BeNa2GeCl6 (No. 146) by r2SCAN → band edge's slope at 300 K (conduction edge at a fixed lattice) -1.51 meV/K, band edge's zero point shift (conduction edge at a fixed lattice) -285 meV, band edge's shift at 300 K (conduction edge at a fixed lattice) -597 meV
MgB4 (magnesium tetraboride) (No. 62) by r2SCAN → band edge's slope at 300 K (valence edge at a fixed lattice) -0.01 meV/K, band edge's zero point shift (valence edge at a fixed lattice) 4 meV, band edge's shift at 300 K (valence edge at a fixed lattice) 2 meV
CsSm2CuSe4 (Cmcm) by r2SCAN → band edge's slope at 300 K (valence edge at a fixed lattice) 0.17 meV/K, band edge's zero point shift (valence edge at a fixed lattice) 44 meV, band edge's shift at 300 K (valence edge at a fixed lattice) 81 meV
ordered GaAs0.875P0.125 (No. 216) by r2SCAN → band edge's slope at 300 K (valence edge at a fixed lattice) 0.15 meV/K, band edge's zero point shift (valence edge at a fixed lattice) 22 meV, band edge's shift at 300 K (valence edge at a fixed lattice) 54 meV
calcium indium phosphide (CaIn2P2) (No. 194) by r2SCAN → band edge's slope at 300 K (conduction edge at a fixed lattice) -0.20 meV/K, band edge's zero point shift (conduction edge at a fixed lattice) -35 meV, band edge's shift at 300 K (conduction edge at a fixed lattice) -76 meV
mercury beryllium sulfide (Hg3BeS4) (No. 121) by r2SCAN → band edge's slope at 300 K (conduction edge at a fixed lattice) 0.20 meV/K, band edge's zero point shift (conduction edge at a fixed lattice) -22 meV, band edge's shift at 300 K (conduction edge at a fixed lattice) 43 meV